* Nb3WTe6Se2 [Imm2, orthorhombic]: r²SCAN+rVV10 DOS(E_F) (with SOC) 0.42 per eV per atom
* cinnabar-type mercury selenide [P3221, trigonal], +3% equibiaxial strain in (11-20), other strain components zero: r²SCAN+D3(BJ) min. optical phonon freq. at Γ (imag. as negative) 28.83 cm-1
* Ti3AlC [R-3m, rhombohedral], Mo-for-Al substitution, on 1 of 7 sublattice sites: HSE06 hybrid DFT D(E) averaged from about 0.4 eV below to about 0.4 eV above E_F 0.402 states/eV per atom
* Cs2Zn3SnAs4 [C222, orthorhombic]: r²SCAN+rVV10 bulk-to-shear modulus ratio 1.75, compressional wave velocity 3.29 km s⁻¹, sound velocity v_T (shear mode) 1.88 km s⁻¹, v_m 2.09 km s⁻¹, characteristic Debye temperature Θ 208 K, glass limit of κ_lat 0.44 W m-1 K-1
* o-hafnium oxide [Pca21, orthorhombic], complex of a Mg-for-Hf substitution and a Sc-for-Hf substitution: HSE06 hybrid DFT total magnetization for charge state q = 0 1 μB, total magnetization for charge state q = -1 0 μB, total magnetization for charge state q = -3 0 μB
* RbMgBO3 [P213, cubic]: r2SCAN meta-GGA dimensionless Fröhlich coupling strength for electrons 2.86, E_b (electron polaron) 156 meV, polaron effective mass m*_p (electron) 0.92 mₑ, hole Fröhlich parameter α_h 12.3, average ħω_LO 53 meV
* SrCuSb [P63/mmc, hexagonal]: HSE06 hybrid DFT calculated band gap 0.40 eV
* RbIrTe2 [R-3m]: HSE06 hybrid DFT calculated minimum direct band gap 1.654 eV, hole effective mass (harmonic mean over directions) 0.600 mₑ
* BaCa3S4 [Cmmm]: PET-OMat-S (machine-learned potential) V/N 26.0 Å³ per atom
* LiAlSi2 [Imm2, orthorhombic]: HSE06 with spin-orbit coupling offset of the lowest direct bandgap above the fundamental bandgap (HSE06 hybrid functional with spin–orbit interaction) 0.41 eV, HSE06 band gap reduction due to spin-orbit coupling 0.00 eV
* C4H14N12O2 [P21/c, monoclinic]: HSE06 hybrid DFT calculated band gap 3.82 eV
* MgAl2TiO6 [R3, rhombohedral], Be-for-Al substitution, at (0, 0, 0.21), Wyckoff 3a: r²SCAN with HSE06 band edges number of singly occupied orbitals in the +2 charge state 1, number of singly occupied orbitals in the +1 charge state 0.00, number of singly occupied orbitals in the 0 charge state 1, number of singly occupied orbitals in the -1 charge state 0.00
* Zn2Hg3STe4 [Cm, monoclinic]: HSE06 hybrid DFT calculated band gap 0.51 eV
* Sr2Cu3SnGe4 [P-4m2]: r2SCAN meta-GGA avg. Im ε_inter for λ from 800 to 2500 nm 23
* YZr2Co3Sb2Te [P3m1, trigonal]: r2SCAN meta-GGA E_form -0.74 eV per atom
* Ba3In3Ge2SbO14 [P321]: SevenNet-l3i5+D3(BJ) (machine-learned potential) min. optical phonon freq. at Γ (imag. as negative) -59.02 cm-1